Computed values

We ran r2SCAN on MgGeF6 [R-3] and found that its static dielectric constant is 4.7.
When zinc telluride is calculated with PBE (remark: doubtful), the static dielectric constant is 12.1. In the lab, ZnTe (F-43m) shows a static permittivity of 10 (298 K, unclamped).